With SCAN+rVV10, we obtain for WV2C2Si (P63/mmc) a unit cell volume (12 atoms) of 131.4 Å³ and a volume per atom of 10.95 Å³. With r2SCAN, we obtain for cubic perovskite BaSnO3 a unit cell volume (5 atoms) of 70.50 Å³ and a volume per atom of 14.10 Å³. Calculations on Cs4UO5 (I4/m) with r2SCAN yield a unit cell volume of 473.4 Å³ and a number of atoms in the cell of 20. Calculations on Sc4CS3 (I4/mmm) with r2SCAN yield a unit cell volume of 265.9 Å³ and a number of formula units Z of 2. Calculations on CsKGa2Pb2 (P4mm) with r2SCAN yield a unit cell volume of 211.5 Å³ and a number of formula units Z of 1. With r2SCAN, we obtain for Sr2(SeO4)2·H2O (P3121) a unit cell volume of 648.0 Å³ and a number of formula units Z of 3. With PBEsol, we obtain for Cs2CeI6 (Fm-3m) a unit cell volume of 1619 Å³, a number of formula units Z of 4 and a volume per atom of 44.98 Å³. With r2SCAN, we obtain for ZrB2P2 (P-6m2) a unit cell volume (5 atoms) of 66.25 Å³. Calculations on TiRu4Ga5 (Cmmm) with r2SCAN yield a unit cell volume of 278.4 Å³, a number of atoms in the cell of 20 and a volume per atom of 13.92 Å³. Calculations on Hg3BN3 (P4/mmm) with PET-OMat-S (machine-learned potential) yield a unit cell volume (7 atoms) of 105.8 Å³. Calculations on In2Ga3SbAs4 (R3m) with PET-MAD-S 1.6 (machine-learned potential) yield a unit cell volume (hexagonal axes) of 787.2 Å³ and a number of formula units Z of 3. Calculations on La6RuGa3 (P21/c) with r2SCAN yield a unit cell volume (20 atoms) of 573.8 Å³ and a volume per atom of 28.69 Å³. Calculations on Ca2PtAu (P21/m) with PBEsol yield a unit cell volume of 185.9 Å³ and a number of atoms in the cell of 8. Calculations on Cs4CaCd3Br12 (Im-3m) with r2SCAN+rVV10 yield a unit cell volume (Z = 2) of 1355 Å³. With r2SCAN, we obtain for YNi5Zn7 (Imm2) a unit cell volume of 349.2 Å³ and a number of formula units Z of 2. Calculations on Nb2Ti3N5 (P-6m2) with r2SCAN yield a unit cell volume (10 atoms) of 102.7 Å³ and a volume per atom of 10.27 Å³.